Calculated properties

Within r²SCAN, Mo 3d core electrons in orthorhombic CaMoO3 (reference: molybdenum, in space group 229) is found to have an initial state part of the shift of 1.24 eV.